Computed values

Crystal	Symmetry	Functional	Remark	Result
TiAs$_{2}$ (titanium arsenide)	Pnnm	r2SCAN	-	total spin moment per formula unit 0.00 μB
Li2LaTe2	P-3m1	r2SCAN	-	net moment 0.00 μB/formula unit
YOBr	Pmmn	rev-vdW-DF2	-	magnetic moment 0.00 μB per formula unit
CoPO$_{4}$	P3$_{1}$21	HSE03	other calculations of this phase find no net moment	total spin moment per formula unit 4.00 μB
(SF3)(BF4)	P3	r2SCAN+rVV10	-	total magnetic moment 0.00 μB/formula unit
MnCo5	Cmmm	r2SCAN	-	net moment per formula unit 12.8 μB
KMgBO$_{3}$	P2$_{1}$3	HSE06	-	magnetic moment 0.00 μB per formula unit
CuScTe$_{2}$ (copper scandium telluride)	P3m1	r2SCAN+rVV10	-	magnetic moment 0.00 μB per formula unit
MnFeInGa	Pmmm	HISS	another spin order may be lower	magnetic moment 6.76 μB/formula unit
intermetallic Y$_{5}$Ga$_{6}$	Cmmm	r2SCAN	-	total magnetic moment 1.2 μB/formula unit
Co5B2	Cmmm	PBEsol	another spin order may be lower	total magnetic moment per formula unit 4.67 μB
LaCdAsO	P4/nmm	r2SCAN	-	total spin moment 0.00 μB per formula unit